Computed values

r2SCAN+rVV10 run on CsPb2HgBr8 (P-1, #2) finished: spin polarisation of current = -2 %
DFT (r2SCAN) run on BaCeSn2S6 (Pmc21, #26) finished: spin polarisation of current = -12 %
r2SCAN+rVV10 run on Tl3Ce3VSe8 (R-3m) finished: spin polarisation of current = 100 %